DFT results

## alunite (KAl₃S₂O₁₄H₆)
HSE06+D3 results
unit cell volume (hexagonal axes, Z = 3): 712.1 Å³

## bcc In
PET-OMAD-S (machine-learned potential) results
cell volume V (2 atoms): 51.67 Å³

## Zn₂Cu₇Ca₃ in R3̄m
MACE-MPA-0 (machine-learned potential) results
unit cell volume (hexagonal axes, Z = 3): 611.5 Å³
volume per atom: 16.99 Å³

## Pb₃La in Pm3̄m
LDA results
cell volume: 112.5 Å³
number of formula units Z: 1
volume per atom: 28.14 Å³

## TaMn2Ga in P4/mmm
PBEsol results
cell volume (Z = 1): 52.12 Å³
volume per atom: 13.03 Å³

## Ni₂CdSiO₆ in P3̄m1
PET-OMat-S (machine-learned potential) results
remark: doubtful: it relaxed to a cell whose proportions differ from the given one's by over 8%
unit cell volume (10 atoms): 111.9 Å³
volume per atom: 11.19 Å³

## ZrAlGe in Cmcm
r2SCAN results
unit cell volume (12 atoms): 219.2 Å³

## HfCl₂Br₂ in P2/c
LDA results
volume of the conventional unit cell (10 atoms): 268.2 Å³

## RuLaNaH₆ in F4̄3m
r2SCAN+SOC results
unit cell volume (36 atoms): 387.8 Å³
volume per atom: 10.77 Å³

## SrNi2Ge2 in I4/mmm
r2SCAN results
unit-cell volume: 178.1 Å³
number of atoms in the cell: 10

## AlPdZr in Imma
EAM (force field) results
conventional cell volume: 217.4 Å³
number of atoms in the cell: 12

## ZnCN₂ in R3̄m
r2SCAN results
volume of the conventional unit cell (hexagonal axes): 127.1 Å³
number of atoms in the cell: 12

## CoRu₂Mo in Cmcm
PBEsol results
conventional cell volume: 206.3 Å³
number of atoms in the cell: 16

## MoZn₂YO₆ in P1
r2SCAN results
unit cell volume: 117.4 Å³
number of formula units Z: 1

## Cs3K3Sb2 in R-3m
SG4 results
volume of the conventional unit cell (hexagonal axes): 1352 Å³
number of formula units Z: 3

## Sn₂Pb₃BeTe₆ in C2/m
PBEsol results
volume of the conventional unit cell: 725.8 Å³
number of atoms in the cell: 24

## LiH in Fm3̄m
r2SCAN+D4 results
volume of the conventional unit cell: 63.36 Å³
number of formula units Z: 4

## Ni₄CoZr in F4̄3m
r2SCAN results
conventional cell volume: 297.1 Å³
number of atoms in the cell: 24

## ZrAsS in P4/nmm
PBE results
unit cell volume (6 atoms): 111.0 Å³
volume per atom: 18.50 Å³

## Bi₂InTe₄ in R3̄m
rVV10 results
unit cell volume (hexagonal axes, Z = 3): 730.9 Å³

## Sc2RhGa in Fm-3m
r2SCAN results
unit cell volume: 282.6 Å³
number of atoms in the cell: 16

## CdI2-type VCl₂ in P3̄m1
rev-vdW-DF2 results
unit cell volume (3 atoms): 61.50 Å³

## Y₄CBiSb in Cmcm
PBEsol results
cell volume V (28 atoms): 709.2 Å³

## MoGeSi in P4/mmm
vdW-DF2 results
unit cell volume: 94.12 Å³
number of atoms in the cell: 6

## AlTeF in Pbca
r2SCAN+rVV10 results
unit-cell volume (Z = 8): 572.9 Å³

## Nb₂Be₃N₄ in P6₃/mmc
r2SCAN results
conventional cell volume: 309.2 Å³
number of formula units Z: 4
volume per atom: 8.590 Å³

## Cr₂W in I4/mmm
PET-OMat-S (machine-learned potential) results
unit cell volume: 79.02 Å³
number of formula units Z: 2

## BaSb4O6 in P4/mmm
LDA results
unit cell volume: 171.2 Å³
number of atoms in the cell: 11

## ordered Ga₀.₅Al₀.₅P in P3m1
SCAN results
conventional cell volume: 81.38 Å³
number of atoms in the cell: 4

## SnMgCu₂Te₄ in I4̄
r2SCAN results
cell volume (Z = 2): 479.2 Å³
volume per atom: 29.95 Å³

## NbIrCaO₆ in P2₁
r2SCAN+rVV10 results
unit cell volume (18 atoms): 223.2 Å³

## Ni₇PtGe₄ in P3̄m1
SevenNet-0 (machine-learned potential) results
unit-cell volume (Z = 1): 148.5 Å³